DFT (r2SCAN) run on K2MoO3S (space group C2/m) finished: total magnetic moment = 0.00 μB/formula unit
r²SCAN+U run on Mg5ZnO6 (space group C2/m) finished: total spin moment = 0.00 μB/formula unit
SOGGA11 run on TiCo5 (space group Cmmm) finished: total spin moment per formula unit = 5.22 μB
DFT (PBEsol) run on V5CuFe4 (space group No. 123) (remark: another spin order may be lower) finished: magnetic moment per formula unit = 1.00 μB
r²SCAN+rVV10 run on Li2NH (space group No. 63) finished: total spin moment = 0.00 μB/formula unit
DFT (r2SCAN) run on SrHf2ZrN4 (space group No. 10) finished: total magnetic moment = 0.00 μB per formula unit
PBE+D3(BJ) run on Mo3ReS8 (space group No. 187) finished: total spin moment per formula unit = 0.24 μB
hybrid DFT (HSE06) run on SnTe5 (space group No. 10) finished: net magnetic moment = 0.00 μB per formula unit
r²SCAN+U run on CsKUF6 (space group No. 149) finished: total spin moment per formula unit = 2.00 μB
DFT (r2SCAN) run on YAm2TaO6 (space group P21/c) finished: magnetic moment = 0.00 μB per formula unit
DFT (r2SCAN) run on MoFe (space group No. 166) finished: net moment = 0.00 μB/formula unit
r²SCAN+rVV10 run on LiAgUTe3 (space group No. 63) finished: magnetic moment = 0.00 μB/formula unit